Ca3Os4Ge4 [I-43m] by r2SCAN => unit cell volume 438.5 Å³, number of formula units Z 2